## TaNbAs4 (Cm, #8), -1.5% uniaxial strain along [001]
r2SCAN results
lowest optical phonon at the zone centre (negative if imaginary): 133.5 cm⁻¹

## Yb2NiOs3 (R-3m, #166)
r2SCAN results
states at Fermi level with spin-orbit coupling: 2.11 per eV per atom

## FeCo5Zn2 (I4/mmm, #139)
PBEsol+DMFT results
largest lasting moment of a d shell in the paramagnet: 2.264 μB
largest instantaneous moment of a d shell: 2.578 μB

## CaNiSi2 (Cmcm, #63)
r2SCAN results
quadrupole coupling size (Ni): 7.55 MHz
highest NQR line (Ni): 4.24 MHz